DFT results

Crystal & Symmetry & System & Method & Remark & Result \\
\hline
LaNi6Ge4 & P-6m2 & - & r²SCAN & - & La 5d orbital occupancy per atom 2.5; lanthanum 5d band centre (filled states only, Fermi level at zero) -3.23 eV; La 4f orbital occupancy per atom 0.2; lanthanum 4f band centre (filled states only, Fermi level at zero) -2.19 eV; Ni 3d orbital occupancy per atom 8.9; nickel 3d band centre (filled states only, Fermi level at zero) -2.12 eV \\
Nb3Mo2CrC5N & Cm & - & r²SCAN & not the ground state & magnetic moment per atom 0.15 μB/atom \\
Sc$_{2}$SeS & P6$_{3}$/mmc & - & r2SCAN-L & - & volume per atom 18.9 Å3/atom \\
TeSe$_{2}$ & R-3m & (01-18) surface, Se-terminated, with Te beneath, from the bulk band edges & r2SCAN+rVV10 & - & VBM depth below vacuum 5.16 eV \\
Ag3PS4 & Pmn21 & - & r²SCAN & - & effective LO phonon energy ħω_LO 25 meV \\
InSn & P4/mmm & - & PBEsol+SOC & - & N(E) within ~0.2 eV of E$_{F}$ 0.552 states/eV per atom \\
Sr$_{3}$Ga$_{3}$N$_{5}$ & P-1 & - & r²SCAN & - & one-dimensional r.m.s. amplitude of vibration of strontium atoms at 298 K 0.092 Å; one-dimensional r.m.s. amplitude of vibration of gallium atoms at 298 K 0.071 Å; one-dimensional r.m.s. amplitude of vibration of nitrogen atoms at 298 K 0.087 Å \\
In$_{3}$SbS$_{6}$ & P2$_{1}$/m & p-type conduction & r2SCAN + SOC & - & thermoelectric power at 900 K and a carrier density of 1e+18 cm⁻³ 750 μV K⁻¹; thermoelectric power at 900 K and a carrier density of 1e+19 cm⁻³ 552 μV K⁻¹; thermoelectric power at 900 K and a carrier density of 1e+20 cm⁻³ 354 μV K⁻¹; thermoelectric power at 900 K and a carrier density of 1e+21 cm⁻³ 166 μV K⁻¹ \\
Pd$_{2}$HfGa & Fm-3m & - & optB88-vdW & - & formation energy from the elements -0.71 eV/atom \\
Hf$_{3}$IrPd$_{2}$Al$_{3}$ & P-62m & - & r²SCAN & - & density of states at the Fermi energy including spin-orbit interaction 0.55 per eV per atom \\
AuAg$_{4}$ & I4/m & - & PBEsol & - & bulk elastic modulus 130 GPa \\
Co$_{2}$CuAl$_{5}$ & Pm & - & MACE-MPA-0 (machine-learned potential) & - & lowest zone-center optical phonon frequency (negative if imaginary) 95.35 cm-1 \\